DFT results

CrF2 (Pna21); r2SCAN+U+rVV10; crystal density: 3.97 g/cc; energy relative to competing phases: 32 meV/atom [measured: CrF2 (P21/c): density 3.79 g/cm³ (298 K)]